{"compound": "monoclinic HfO2", "system": "defect pair of Ca incorporated on the Hf sublattice and Zr incorporated on the Hf sublattice", "method": "HSE06", "remark": "the host may rearrange around Ca_Hf–Zr_Hf(0); shallow levels aren't counted", "highest stable charge state q_max [e]": 0}